First-principles data

When Mn7TeO12 (R-3, #148) is calculated with r²SCAN, the unit cell volume (hexagonal axes) is 668.4 Å³ and the number of atoms in the cell is 60.
We ran r²SCAN+D3(BJ) on Al2NP (R3m, #160) and found that its unit cell volume (hexagonal axes) is 178.1 Å³ and its number of atoms in the cell is 12.
When ThSiS (I4/mmm, #139) is calculated with r²SCAN, the unit cell volume (12 atoms) is 263.3 Å³.
When Bi4AgTe3 (R-3m, #166) is calculated with r²SCAN+D4, the unit cell volume (hexagonal axes, Z = 3) is 773.8 Å³ and the volume per atom is 32.24 Å³.